Computed values

crystal & symmetry & method & remark & result \\
\hline
tetragonal NpCuPO & P4/nmm & DFT (r2SCAN) & - & density 9.73 g/cm³ \\
amorphous Fe–Cu–B (72 at.% Fe, 5 at.% Cu and 23 at.% B) & - & DFT (r2SCAN) & a learned potential made the glass & density 7.35 g/cm³ \\
triclinic KTiCd$_5$ & P$\bar{1}$ & DFT (r2SCAN) & - & density 6.64 g/cm³; energy above competing phases 56 meV/atom; cohesive energy 1.61 eV/atom; states at Fermi level 0.42 per eV per atom \\
orthorhombic CoNi$_{15}$Cu$_4$ & Cmme & DFT (r2SCAN) & - & density 9.25 g/cm³; energy above competing phases 29 meV/atom; cohesive energy 4.48 eV/atom; states at Fermi level 0.94 per eV per atom \\